First-principles data

| Compound | Symmetry | Theory | Remark | Result |
|---|---|---|---|---|
| V3TaN | Pm-3m, No. 221 | r2SCAN | - | volume of the conventional unit cell 63.07 Å³; number of atoms in the cell 5 |
| Co5Cu | P2/m, No. 10 | MEAM (force field) | - | volume of the conventional unit cell (Z = 1) 67.64 Å³ |
| RbK4CuO2Se | P4/mmm, No. 123 | r2SCAN | - | volume of the conventional unit cell 251.3 Å³; number of atoms in the cell 9 |
| KLiO | Pnma, No. 62 | HSE06 | - | volume of the conventional unit cell 181.3 Å³; number of atoms in the cell 12; volume per atom 15.11 Å³ |
| CeNCl | P4/nmm, No. 129 | r2SCAN | - | volume of the conventional unit cell (Z = 2) 109.0 Å³; volume per atom 18.16 Å³ |
| DyFeB4 | Cmmm, No. 65 | r2SCAN | - | volume of the conventional unit cell 229.0 Å³; number of formula units Z 4 |
| AlGa3As4 | Pm, No. 6 | LDA | - | volume of the conventional unit cell 178.7 Å³; number of formula units Z 1 |
| Cs2Pb2O3 | I4_1/a, No. 88 | HSE06 | - | volume of the conventional unit cell (56 atoms) 2054 Å³ |
| tellurium (Te) | C2, No. 5 | PBE+D3(BJ) | - | volume of the conventional unit cell 192.6 Å³; number of atoms in the cell 6 |
| C18H15ClF3NO | P1 | LDA | - | volume of the conventional unit cell (Z = 1) 363.8 Å³ |
| Li2RhSb | F-43m | r2SCAN | - | volume of the conventional unit cell 241.3 Å³; number of atoms in the cell 16; volume per atom 15.08 Å³ |
| Ta6SnSb | Pm-3, No. 200 | LDA | - | volume of the conventional unit cell 141.1 Å³; number of atoms in the cell 8 |
| Na2InGaS4 | I-4 | HSE06 | - | volume of the conventional unit cell (16 atoms) 399.2 Å³ |
| WSnS3Te | P3m1 | PBE+D3(BJ) | - | volume of the conventional unit cell 128.5 Å³; number of formula units Z 1; volume per atom 21.42 Å³ |
| Y2InGaO6 | R3, No. 146 | LDA | - | volume of the conventional unit cell (hexagonal axes) 371.8 Å³; number of formula units Z 3 |
| LiYS2 | P-3m1, No. 164 | r2SCAN | - | volume of the conventional unit cell (4 atoms) 82.69 Å³ |
| LaBi2TiO6 | R3, No. 146 | PET-OMat-S (machine-learned potential) | - | volume of the conventional unit cell (hexagonal axes, 30 atoms) 455.4 Å³ |
| Ta2MnFe | Fm-3m, No. 225 | PBEsol | - | volume of the conventional unit cell (16 atoms) 222.9 Å³; volume per atom 13.93 Å³ |
| ScAl2GeNO | R-3m | PBEsol | - | volume of the conventional unit cell (hexagonal axes, 36 atoms) 497.9 Å³; volume per atom 13.83 Å³ |
| Mg4PTe2Br | Pmm2, No. 25 | PBE | - | volume of the conventional unit cell 251.8 Å³; number of formula units Z 1 |
| ZrTiMoPd | F-43m, No. 216 | r2SCAN | - | volume of the conventional unit cell 270.0 Å³; number of formula units Z 4; volume per atom 16.87 Å³ |
| SnGe3S4 | Cm | PBE | doubtful: it relaxed to a cell whose proportions differ from the given one's by over 8% | volume of the conventional unit cell (16 atoms) 378.4 Å³ |
| NiVTe2 | Pmna, No. 53 | r2SCAN+rVV10 | - | volume of the conventional unit cell (16 atoms) 352.0 Å³; volume per atom 22.00 Å³ |
| Cd4SnSe5 | I4/mmm | TM | - | volume of the conventional unit cell (Z = 2) 464.4 Å³; volume per atom 23.22 Å³ |
| rhombohedral germanium monotelluride | - | PBEsol | - | volume of the conventional unit cell (hexagonal axes) 157.1 Å³; number of atoms in the cell 6 |
| Mg3ZnS2Se2 | P3m1 | LAK | - | volume of the conventional unit cell 191.4 Å³; number of formula units Z 1 |
| MgZn2O3 | P6_3mc, No. 186 | PBE | - | volume of the conventional unit cell 147.5 Å³; number of formula units Z 2 |
| Hf2ZrTi2N5 | R3m, No. 160 | LDA | - | volume of the conventional unit cell (hexagonal axes) 312.8 Å³; number of atoms in the cell 30 |
| Lu3ScO6 | R-3, No. 148 | r2SCAN | - | volume of the conventional unit cell (hexagonal axes, Z = 6) 802.2 Å³ |
| LiCdCl3 | C2/m, No. 12 | rev-vdW-DF2 | - | volume of the conventional unit cell (20 atoms) 496.5 Å³; volume per atom 24.83 Å³ |
| SrCaAu2As2 | Imm2 | r2SCAN | - | volume of the conventional unit cell (24 atoms) 566.8 Å³ |
| NiAs-type PtSb | P6_3/mmc, No. 194 | r2SCAN | - | volume of the conventional unit cell 83.60 Å³; number of atoms in the cell 4 |